Formula & Space group & Functional & Result \\
\hline
LiTlBaCl4 & P21/m & r2SCAN+rVV10 & energy above the ground-state hull 62 meV per atom; cohesive energy 3.83 eV atom⁻¹; ρ 4.21 g/cm^3; formation energy E$_{f}$ calculated with spin–orbit coupling (SOC) -2.163 eV atom⁻¹ \\
Li$_{2}$CaPbCl$_{6}$ & R3 & r2SCAN & energy above the ground-state hull 27 meV per atom; cohesive energy 3.63 eV atom⁻¹; ρ 3.26 g/cm^3; formation energy E$_{f}$ calculated with spin–orbit coupling (SOC) -2.011 eV atom⁻¹ \\
Na$_{6}$Ca$_{3}$P$_{4}$S$_{16}$ & R3m & r2SCAN & energy above the ground-state hull 0.0 meV per atom; cohesive energy 3.73 eV atom⁻¹; ρ 2.33 g/cm^3 \\
Ac$_{2}$Ta$_{2}$O$_{7}$Cl$_{2}$ & C2/m & r2SCAN & energy above the ground-state hull 23 meV per atom; cohesive energy 6.81 eV atom⁻¹; ρ 8.04 g/cm^3; formation energy E$_{f}$ calculated with spin–orbit coupling (SOC) -3.305 eV atom⁻¹ \\
BaSbO$_{3}$ & R$\bar{3}$ & r2SCAN & energy above the ground-state hull 69 meV per atom; cohesive energy 4.82 eV atom⁻¹; ρ 6.68 g/cm^3; formation energy E$_{f}$ calculated with spin–orbit coupling (SOC) -2.190 eV atom⁻¹ \\
LiIn2S3Br & R-3m & r2SCAN & energy above the ground-state hull 32 meV per atom; cohesive energy 3.38 eV atom⁻¹; ρ 4.24 g/cm^3 \\
C$_{5}$H$_{6}$O$_{2}$S$_{3}$Se & P2$_{1}$/c & r2SCAN+rVV10 & energy above the ground-state hull 236 meV per atom; cohesive energy 4.31 eV atom⁻¹; ρ 2.23 g/cm^3 \\
Na$_{2}$ZnSi$_{2}$S$_{6}$ & Cc & r2SCAN & energy above the ground-state hull 3 meV per atom; cohesive energy 3.84 eV atom⁻¹; ρ 2.43 g/cm^3 \\
BaZnOTe & P6$_{3}$mc & r2SCAN+rVV10 & energy above the ground-state hull 34 meV per atom; cohesive energy 4.17 eV atom⁻¹; ρ 5.65 g/cm^3; formation energy E$_{f}$ calculated with spin–orbit coupling (SOC) -1.851 eV atom⁻¹ \\
Fr$_{2}$MgTe$_{2}$ & Ibam & r2SCAN+rVV10 & energy above the ground-state hull 0.0 meV per atom; ρ 5.25 g/cm^3; formation energy E$_{f}$ calculated with spin–orbit coupling (SOC) -1.234 eV atom⁻¹ \\
K$_{2}$PbGeBr$_{6}$ & R3 & r2SCAN+rVV10 & energy above the ground-state hull 51 meV per atom; cohesive energy 3.05 eV atom⁻¹; ρ 4.03 g/cm^3; formation energy E$_{f}$ calculated with spin–orbit coupling (SOC) -1.228 eV atom⁻¹ \\
CsMo4O4(P3O10)(P2O7)2 & P-1 & r2SCAN+U & energy above the ground-state hull 0.0 meV per atom; ρ 3.23 g/cm^3 \\